Computed values

Task: estimate the DFT-r2SCAN result for Sc4AuC2Bi in P-6m2.
Answer: reflectance at 450 nm 50 %, reflectance at 550 nm 48 %, reflectance at 633 nm 43 % and reflectance at 650 nm 41 %

Task: estimate the r2SCAN+rVV10 result for VNiSb in F-43m (at 2.5 GPa).
Answer: volume 16.3 Å3/atom